First-principles data

Q: What does PBEsol give for C2HfSi (P63mc, No. 186)?
A: The unit cell volume (Z = 2) is 103.8 Å³ and the volume per atom is 12.98 Å³.

Task: estimate the PET-OMat-S (machine-learned potential) result for NaScS2 (P-3m1).
Answer: unit cell volume 82.75 Å³ and number of atoms in the cell 4

Task: estimate the r²SCAN result for Cs3O3Rh (P-1, No. 2).
Answer: unit cell volume 332.5 Å³ and number of atoms in the cell 14

Task: estimate the PBEsol result for HfMoSi4W2 (Pmmm, No. 47).
Answer: unit cell volume (8 atoms) 118.8 Å³

Task: estimate the PET-MAD-S 1.6 (machine-learned potential) result for Mo13V3 (Amm2, No. 38).
Answer: unit cell volume (32 atoms) 487.1 Å³

Q: What does r²SCAN give for Au4Cu3In (Fmmm, No. 69)?
A: The unit cell volume is 504.5 Å³ and the number of atoms in the cell is 32.

Task: estimate the r2SCAN+U result for Li2CrO3 (Immm).
Answer: unit cell volume (12 atoms) 96.84 Å³

Task: estimate the rVV10 result for ordered Sn0.5Si0.5O2 (Cmmm, No. 65).
Answer: unit cell volume 123.9 Å³ and number of atoms in the cell 12

Q: What does r2SCAN+SOC give for InMgZr2 (I4/mmm, No. 139)?
A: The unit cell volume (Z = 2) is 174.5 Å³.

Q: What does PBEsol give for HgMg3Se3Te (Imm2, No. 44)?
A: The unit cell volume is 909.1 Å³, the number of atoms in the cell is 32 and the volume per atom is 28.41 Å³.

Task: estimate the r²SCAN result for FeRhCo2 (I-4m2).
Answer: unit cell volume 97.11 Å³, number of formula units Z 2 and volume per atom 12.14 Å³

Q: What does PBEsol give for L12 Ag3Au?
A: The unit cell volume (Z = 1) is 66.67 Å³.